DFT results

Q: What does DFT (r2SCAN) give for F6MgPu (Fm-3m, No. 225)?
A: The distance to the convex hull is 58 meV/atom, the atomisation energy per atom is 5.09 eV/atom, the ρ_calc is 4.47 g/cm³ and the formation energy per atom including spin-orbit coupling is -3.835 eV/atom.

Task: estimate the r2SCAN+rVV10 result for K6MnSe4 (P6_3mc, No. 186).
Answer: distance to the convex hull 0.0 meV/atom, atomisation energy per atom 3.11 eV/atom and ρ_calc 2.84 g/cm³

Q: What does r2SCAN+rVV10 give for CsSeS2 (C2/c)?
A: The distance to the convex hull is 112 meV/atom, the atomisation energy per atom is 2.98 eV/atom and the ρ_calc is 3.22 g/cm³.

Task: estimate the r2SCAN+rVV10 result for C15H13CdN3O5S (P-1, No. 2).
Answer: distance to the convex hull 212 meV/atom, atomisation energy per atom 5.03 eV/atom and ρ_calc 2.06 g/cm³

Q: What does r2SCAN+U give for BaBr2CeI2 (C2/c, No. 15) (remark: One compound that might be among its lowest competing phases, Ba9Ce6Br34 (structure by analogy, space group I4/m, with 49 atoms in its primitive cell), went uncalculated, so the energy above the hull may be too low)?
A: The distance to the convex hull is 2 meV/atom.

Task: estimate the r2SCAN+rVV10 result for C20H13Cl2N3 (P-1, No. 2).
Answer: distance to the convex hull 290 meV/atom, atomisation energy per atom 5.29 eV/atom and ρ_calc 1.54 g/cm³

Q: What does r2SCAN+rVV10 give for C20H22MnN12O4 (P-1)?
A: The distance to the convex hull is 212 meV/atom, the atomisation energy per atom is 4.89 eV/atom and the ρ_calc is 1.67 g/cm³.

Task: estimate the r2SCAN+rVV10 result for Ba2CdBi2 (Ibam).
Answer: distance to the convex hull 6 meV/atom, atomisation energy per atom 3.12 eV/atom, ρ_calc 6.80 g/cm³ and formation energy per atom including spin-orbit coupling -0.935 eV/atom

Q: What does DFT (r2SCAN) give for CuF6Rb2Zn (I4/mmm, No. 139)?
A: The distance to the convex hull is 10 meV/atom, the atomisation energy per atom is 3.80 eV/atom and the ρ_calc is 4.86 g/cm³.

Q: What does r2SCAN+rVV10 give for BaPb2Se3 (Immm, No. 71)?
A: The distance to the convex hull is 17 meV/atom, the atomisation energy per atom is 3.98 eV/atom, the ρ_calc is 6.97 g/cm³ and the formation energy per atom including spin-orbit coupling is -1.153 eV/atom.

Q: What does r2SCAN+rVV10 give for vacancy-ordered double perovskite rubidium hexachloropalladate(IV) (Fm-3m, No. 225)?
A: The distance to the convex hull is 0.0 meV/atom, the atomisation energy per atom is 3.05 eV/atom and the ρ_calc is 3.47 g/cm³.

Q: What does DFT (r2SCAN) give for BeSe2Zn (Pmn2_1, No. 31)?
A: The distance to the convex hull is 20 meV/atom, the atomisation energy per atom is 3.46 eV/atom and the ρ_calc is 4.87 g/cm³.

Task: estimate the r2SCAN+U result for Ba2Cl2CoO6Se2 (Pnnm, No. 58).
Answer: distance to the convex hull 0.0 meV/atom and ρ_calc 4.71 g/cm³

Task: estimate the r2SCAN+rVV10 result for ClPmSe (P2_1/m, No. 11) (remark: 4f levels left out).
Answer: distance to the convex hull 28 meV/atom and ρ_calc 5.13 g/cm³

Q: What does DFT (r2SCAN) give for lindgrenite (Cu3H2Mo2O10)?
A: The distance to the convex hull is 0.0 meV/atom, the atomisation energy per atom is 4.74 eV/atom and the ρ_calc is 4.33 g/cm³.
Experimentally, it has a density of 4.29 g/cm³ (lindgrenite, calculated from measured unit cell, X-ray cell).

Task: estimate the r2SCAN+U result for LiCoInF6 (P42nm).
Answer: distance to the convex hull 7 meV/atom and ρ_calc 4.54 g/cm³

Q: What does DFT (r2SCAN) give for Ca2B2O5 (P212121)?
A: The distance to the convex hull is 0.0 meV/atom, the atomisation energy per atom is 6.48 eV/atom and the ρ_calc is 2.79 g/cm³.
As measured, Ca2B2O5 (P21/c) has a density of 2.85 g/cm³.

Task: estimate the DFT (r2SCAN) result for B4BaO12Sb2 (C2/c, No. 15).
Answer: distance to the convex hull 0.0 meV/atom, atomisation energy per atom 5.83 eV/atom, ρ_calc 4.56 g/cm³ and formation energy per atom including spin-orbit coupling -2.352 eV/atom

Task: estimate the r2SCAN+rVV10 result for BiIn2MnS6 (P2_1/m, No. 11).
Answer: distance to the convex hull 84 meV/atom, atomisation energy per atom 3.64 eV/atom, ρ_calc 4.69 g/cm³ and formation energy per atom including spin-orbit coupling -0.630 eV/atom

Task: estimate the r2SCAN+rVV10 result for AgCeFrS3 (Cmcm, No. 63).
Answer: distance to the convex hull 0.0 meV/atom, ρ_calc 5.58 g/cm³ and formation energy per atom including spin-orbit coupling -1.531 eV/atom

Task: estimate the r2SCAN+U result for VO2 (vanadium(IV) oxide) (Imm2, No. 44).
Answer: distance to the convex hull 29 meV/atom and ρ_calc 4.09 g/cm³
When VO2 (monoclinic, P21/c) is measured, the density is 4.65 g/cm³ (X-ray density).

Task: estimate the r2SCAN+rVV10 result for C14H24N6Rb2 (P-1, No. 2).
Answer: distance to the convex hull 134 meV/atom, atomisation energy per atom 4.37 eV/atom and ρ_calc 1.83 g/cm³

Task: estimate the DFT (r2SCAN) result for F3H2Tl (C2/c, No. 15).
Answer: distance to the convex hull 2 meV/atom, atomisation energy per atom 3.35 eV/atom, ρ_calc 5.64 g/cm³ and formation energy per atom including spin-orbit coupling -1.755 eV/atom

Task: estimate the DFT (r2SCAN) result for BLaSe3 (Pna2_1, No. 33).
Answer: distance to the convex hull 39 meV/atom, atomisation energy per atom 4.81 eV/atom and ρ_calc 5.28 g/cm³

Task: estimate the r2SCAN+U result for CrCs2F6Ga (Fm-3m, No. 225).
Answer: distance to the convex hull 77 meV/atom and ρ_calc 4.65 g/cm³

Q: What does r2SCAN+rVV10 give for C6H8CuN6O8 (P2_1/c, No. 14)?
A: The distance to the convex hull is 306 meV/atom, the atomisation energy per atom is 4.63 eV/atom and the ρ_calc is 2.31 g/cm³.

Q: What does r2SCAN+U+rVV10 give for CoMoPoO6 (P21212)?
A: The distance to the convex hull is 32 meV/atom, the ρ_calc is 6.56 g/cm³ and the formation energy per atom including spin-orbit coupling is -1.475 eV/atom.

Q: What does DFT (r2SCAN) give for Li3NaNp2S6 (C2/m, No. 12)?
A: The distance to the convex hull is 43 meV/atom, the atomisation energy per atom is 4.37 eV/atom, the ρ_calc is 4.74 g/cm³ and the formation energy per atom including spin-orbit coupling is -1.677 eV/atom.

Task: estimate the r2SCAN+rVV10 result for Cs3NbS3Te (R3m, No. 160).
Answer: distance to the convex hull 53 meV/atom, atomisation energy per atom 3.96 eV/atom, ρ_calc 3.87 g/cm³ and formation energy per atom including spin-orbit coupling -1.355 eV/atom

Task: estimate the r2SCAN+rVV10 result for SrMgTe2 (R-3m).
Answer: distance to the convex hull 57 meV/atom, atomisation energy per atom 3.67 eV/atom, ρ_calc 4.88 g/cm³ and formation energy per atom including spin-orbit coupling -1.470 eV/atom

Task: estimate the r2SCAN+U result for La4Mo2O11 (P4_2/n, No. 86).
Answer: distance to the convex hull 10 meV/atom and ρ_calc 6.39 g/cm³

Q: What does DFT (r2SCAN) give for HoHSe (P-6m2) (remark: 4f levels left out)?
A: The distance to the convex hull is 0.0 meV/atom and the ρ_calc is 8.36 g/cm³.